Computed values

crystal & symmetry & method & remark & d11 coefficient [pC/N] & d12 coefficient [pC/N] & d13 coefficient [pC/N] & d14 coefficient [pC/N] & d15 coefficient [pC/N] & d16 coefficient [pC/N] \\
\hline
MgV₂O₂F₆ & P1 & r²SCAN+U and HSE06 & signs depend on the cell's orientation & -3.9 & -2.4 & 1.2 & -8.2 & 2.7 & -2.3 \\